Calculated properties

When W4Cr3 (I4/mmm) is calculated with r2SCAN meta-GGA, the plasma frequency is 3.62 eV, the rms Fermi velocity is 4.58 ×10⁵ m/s, the resistivity times mean free path is 19.8 ×10⁻¹⁶ Ω m², the lowest plasma frequency is 2.88 eV, the highest plasma frequency is 3.94 eV and the resistivity times mean free path along best axis is 16.9 ×10⁻¹⁶ Ω m².
When tetragonal Al2Ir2Co2MnZr (P-4m2) is calculated with r2SCAN meta-GGA, the plasma frequency is 2.13 eV, the rms Fermi velocity is 3.63 ×10⁵ m/s, the resistivity times mean free path is 41.4 ×10⁻¹⁶ Ω m², the lowest plasma frequency is 1.67 eV, the highest plasma frequency is 2.33 eV and the resistivity times mean free path along best axis is 35.4 ×10⁻¹⁶ Ω m².
We ran r2SCAN meta-GGA on Hf4ZnAl (C2/m) and found that its plasma frequency is 3.90 eV, its rms Fermi velocity is 4.59 ×10⁵ m/s, its resistivity times mean free path is 15.8 ×10⁻¹⁶ Ω m², its lowest plasma frequency is 2.59 eV, its highest plasma frequency is 4.63 eV and its resistivity times mean free path along best axis is 11.2 ×10⁻¹⁶ Ω m².
We ran r2SCAN meta-GGA on rhombohedral BiSnAu2 (R-3m) and found that its plasma frequency is 8.44 eV, its rms Fermi velocity is 12.7 ×10⁵ m/s, its resistivity times mean free path is 9.13 ×10⁻¹⁶ Ω m², its lowest plasma frequency is 7.84 eV, its highest plasma frequency is 8.72 eV and its resistivity times mean free path along best axis is 8.60 ×10⁻¹⁶ Ω m².